{"formula": "hcp cadmium metal(10-11) surface", "case": "terminated by Cd over Cd", "xc": "r²SCAN", "tensile surface stress averaged over directions [N/m]": 0.6}
{"formula": "BaSrSi(100) surface", "sg": "No. 62", "case": "terminated by Ba over Sr", "xc": "r²SCAN", "remark": "The ionisation energy lies outside the usual range, so it may be wrong", "tensile surface stress averaged over directions [N/m]": 1.1}
{"formula": "NiPt8(110) surface", "sg": "No. 139", "case": "terminated by 3 Pt over NiPt2", "xc": "r²SCAN", "tensile surface stress averaged over directions [N/m]": 2.9}
{"formula": "Ti4ZnGa3(001) surface", "sg": "No. 69", "case": "terminated by half a plane of ZnGa over 2 Ti", "xc": "r²SCAN", "tensile surface stress averaged over directions [N/m]": 1.1}
{"formula": "V5Sb4(310) surface", "sg": "No. 87", "case": "terminated by Sb over V, Sb and V", "xc": "r²SCAN", "tensile surface stress averaged over directions [N/m]": 0.8}
{"formula": "BaNb8O14(100) surface", "sg": "No. 55", "case": "terminated by 3 O over O", "xc": "r²SCAN", "tensile surface stress averaged over directions [N/m]": -3.0}
{"formula": "AgRu2(P2O7)2(010) surface", "sg": "No. 2", "case": "terminated by half a plane of AgRu over O", "xc": "r²SCAN", "tensile surface stress averaged over directions [N/m]": -1.0}
{"formula": "Bi2SnTe4", "sg": "R-3m", "case": "(10-17) surface, ending in half a plane of Bi2SnTe2 over Te", "xc": "r²SCAN+rVV10", "tensile surface stress averaged over directions [N/m]": 0.1}
{"formula": "D019 MoIr3(10-10) surface", "case": "terminated by 2 Ir over MoIr", "xc": "r²SCAN", "tensile surface stress averaged over directions [N/m]": 2.9}
{"formula": "VMn2NiP2(010) surface", "sg": "No. 26", "case": "terminated by Mn over P", "xc": "r²SCAN", "tensile surface stress averaged over directions [N/m]": 1.5}
{"formula": "CaIrIn2Ga2(101) surface", "sg": "No. 51", "case": "terminated by half a plane of Ga over Ca", "xc": "r²SCAN", "tensile surface stress averaged over directions [N/m]": 0.6}
{"formula": "Ba2ZnBi2(130) surface", "sg": "No. 72", "case": "terminated by Ba over Bi and BaBi", "xc": "r²SCAN+rVV10", "tensile surface stress averaged over directions [N/m]": 0.3}
{"formula": "C14 zirconium dialuminide(10-11) surface", "case": "terminated by half a plane of Al over 2 Al", "xc": "r²SCAN", "tensile surface stress averaged over directions [N/m]": 2.3}
{"formula": "Ti3Mn3SiAs2(10-10) surface", "sg": "No. 189", "case": "terminated by Ti over As", "xc": "r²SCAN", "tensile surface stress averaged over directions [N/m]": 1.0}
{"formula": "hcp Y", "sg": "P63/mmc", "case": "(0001) surface, ending in Y over Y", "xc": "r²SCAN", "tensile surface stress averaged over directions [N/m]": 0.8}
{"formula": "CuC2NH2Br(11-1) surface", "sg": "No. 2", "case": "terminated by Cu over NH", "xc": "r²SCAN+rVV10", "tensile surface stress averaged over directions [N/m]": -0.1}
{"formula": "ScZrIn(11-20) surface", "sg": "No. 194", "case": "terminated by ScZrIn over ScZrIn", "xc": "r²SCAN", "tensile surface stress averaged over directions [N/m]": 1.2}
{"formula": "Nb2Cr2C3(31-1) surface", "sg": "No. 12", "case": "terminated by Cr over Nb2C3", "xc": "r²SCAN", "tensile surface stress averaged over directions [N/m]": 2.2}
{"formula": "KTi2H2F11", "sg": "P-1", "case": "(001) surface, ending in F over K", "xc": "r²SCAN", "tensile surface stress averaged over directions [N/m]": 0.1}
{"formula": "inverse perovskite Sc3InC(111) surface", "case": "terminated by half a plane of C over Sc3In", "xc": "r²SCAN", "tensile surface stress averaged over directions [N/m]": -0.2}
{"formula": "YTiSi(001) surface", "sg": "No. 129", "case": "terminated by Y over Si", "xc": "r²SCAN", "tensile surface stress averaged over directions [N/m]": 1.5}
{"formula": "Mn2Ir", "sg": "Cmcm", "case": "(131) surface, ending in Mn2Ir over Mn2Ir", "xc": "r²SCAN", "tensile surface stress averaged over directions [N/m]": 1.2}
{"formula": "CuAgGa4(100) surface", "sg": "No. 123", "case": "terminated by half a plane of CuGa2 over AgGa2", "xc": "r²SCAN", "tensile surface stress averaged over directions [N/m]": 0.3}
{"formula": "alpha-PbO2-type zinc difluoride(010) surface", "case": "terminated by 2 F over Zn", "xc": "r²SCAN", "tensile surface stress averaged over directions [N/m]": 0.7}
{"formula": "La3NS3(101) surface", "sg": "No. 62", "case": "terminated by S (out of LaS2) over LaS (out of LaS2) and La", "xc": "r²SCAN", "tensile surface stress averaged over directions [N/m]": -0.3}
{"formula": "Ti3N(10-10) surface", "sg": "No. 167", "case": "terminated by Ti3N over Ti3N", "xc": "r²SCAN", "tensile surface stress averaged over directions [N/m]": 1.8}
{"formula": "TiFe2Pt(111) surface", "sg": "No. 123", "case": "terminated by TiFe2Pt over TiFe2Pt", "xc": "r²SCAN", "tensile surface stress averaged over directions [N/m]": 2.5}
{"formula": "CaSc3Rh4", "sg": "R-3m", "case": "(01-12) surface, ending in half a plane of Sc over 2 Rh", "xc": "r²SCAN", "tensile surface stress averaged over directions [N/m]": 0.5}
{"formula": "Pd2In3(0001) surface", "sg": "No. 164", "case": "terminated by In over Pd", "xc": "r²SCAN", "tensile surface stress averaged over directions [N/m]": 1.4}
{"formula": "Zr2Ir6B", "sg": "Fm-3m", "case": "(110) surface, ending in 2 Ir over Zr2Ir2B", "xc": "r²SCAN", "tensile surface stress averaged over directions [N/m]": 3.4}
{"formula": "MgIrAsO6(0001) surface", "sg": "No. 163", "case": "terminated by half a plane of Mg over 3 O", "xc": "r²SCAN", "tensile surface stress averaged over directions [N/m]": -3.5}
{"formula": "PbFCl-type calcium chloride fluoride(001) surface", "case": "terminated by Cl over Ca", "xc": "r²SCAN", "tensile surface stress averaged over directions [N/m]": 1.3}